Computed values

Task: estimate the PBEsol+DMFT at 600 K with a fixed double counting result for Nb2V4InSn in Pmmn.
Answer: magnetic-ion contribution to the states at the poorer edge of the DMFT gap (0 if there is no gap or a wide band sets it) 0.00 % and electronic heat capacity coefficient by DMFT 35.2 mJ/(mol K²)

Task: estimate the PBEsol+DMFT at 600 K with a fixed double counting result for Ti2C in Fd-3m.
Answer: magnetic-ion contribution to the states at the poorer edge of the DMFT gap (0 if there is no gap or a wide band sets it) 0.00 % and electronic heat capacity coefficient by DMFT 3.3 mJ/(mol K²)

Task: estimate the PBEsol+DMFT at 600 K with a fixed double counting result for ErCoGe in P4/nmm (double counting: fixed, bands: pbesol, kelvin: 600) (remark: 4f levels left out).
Answer: magnetic-ion contribution to the states at the poorer edge of the DMFT gap (0 if there is no gap or a wide band sets it) 0.00 % and electronic heat capacity coefficient by DMFT 14.1 mJ/(mol K²)

Q: What does PBEsol+DMFT at 600 K with a fixed double counting give for NbVSe₄ in #187 (double counting: fixed, bands: pbesol, kelvin: 600)?
A: The magnetic-ion contribution to the states at the poorer edge of the DMFT gap (0 if there is no gap or a wide band sets it) is 0.00 % and the electronic heat capacity coefficient by DMFT is 24 mJ/(mol K²).

Task: estimate the PBEsol+DMFT at 600 K with a fixed double counting result for Ti₃C₂N in #164 (double counting: fixed, bands: pbesol, kelvin: 600).
Answer: magnetic-ion contribution to the states at the poorer edge of the DMFT gap (0 if there is no gap or a wide band sets it) 0.00 % and electronic heat capacity coefficient by DMFT 3.42 mJ/(mol K²)

Q: What does PBEsol+DMFT at 600 K with a fixed double counting give for CoAl₅ in #140?
A: The magnetic-ion contribution to the states at the poorer edge of the DMFT gap (0 if there is no gap or a wide band sets it) is 0.00 % and the electronic heat capacity coefficient by DMFT is 4.38 mJ/(mol K²).

Q: What does PBEsol+DMFT at 600 K with a fixed double counting give for hexagonal Ti₅Si₃?
A: The magnetic-ion contribution to the states at the poorer edge of the DMFT gap (0 if there is no gap or a wide band sets it) is 0.00 % and the electronic heat capacity coefficient by DMFT is 12.96 mJ/(mol K²).

Task: estimate the r2SCAN+DMFT at 600 K with a fixed double counting result for CrFe₇Be₁₅Si in #160 (double counting: fixed, bands: r2scan, kelvin: 600).
Answer: magnetic-ion contribution to the states at the poorer edge of the DMFT gap (0 if there is no gap or a wide band sets it) 0.00 % and electronic heat capacity coefficient by DMFT 110 mJ/(mol K²)

Q: What does r2SCAN+DMFT at 600 K with a fixed double counting give for V₈MoTc₂ in #12?
A: The magnetic-ion contribution to the states at the poorer edge of the DMFT gap (0 if there is no gap or a wide band sets it) is 0.00 % and the electronic heat capacity coefficient by DMFT is 27.7 mJ/(mol K²).

Task: estimate the PBEsol+DMFT at 600 K with a fixed double counting result for Fe₉Al₁₃Ge₂ in #10.
Answer: magnetic-ion contribution to the states at the poorer edge of the DMFT gap (0 if there is no gap or a wide band sets it) 0.00 % and electronic heat capacity coefficient by DMFT 14 mJ/(mol K²)

Task: estimate the PBEsol+DMFT at 600 K with a fixed double counting result for La₁₂Co₆Pb in #204.
Answer: magnetic-ion contribution to the states at the poorer edge of the DMFT gap (0 if there is no gap or a wide band sets it) 0.00 % and electronic heat capacity coefficient by DMFT 25.7 mJ/(mol K²)

Q: What does r2SCAN+DMFT at 600 K with a fixed double counting give for Nb3Zn3N in Fd-3m?
A: The magnetic-ion contribution to the states at the poorer edge of the DMFT gap (0 if there is no gap or a wide band sets it) is 0.00 % and the electronic heat capacity coefficient by DMFT is 13.23 mJ/(mol K²).